Computed values

PET-OMAD-S (machine-learned potential) gives intermetallic KCdBi [P4/nmm, #129] an entropy at 298.15 K of 152.58 J/(mol K).